DFT results

Task: estimate the r2SCAN result for Fe₂MnPt (I4/mmm, tetragonal).
Answer: resistivity times mean free path along worst axis 13.7 ×10⁻¹⁶ Ω m² and spin polarisation of current 6 %

Q: What does r2SCAN give for HfPd₈Sb₂ (Immm, orthorhombic)?
A: The resistivity times mean free path along worst axis is 42.0 ×10⁻¹⁶ Ω m².

Q: What does r2SCAN give for AuMoPd₄ (Pmmm, orthorhombic)?
A: The resistivity times mean free path along worst axis is 18.4 ×10⁻¹⁶ Ω m².

Task: estimate the r2SCAN result for SrPdAuZn (R3m).
Answer: resistivity times mean free path along worst axis 44.8 ×10⁻¹⁶ Ω m²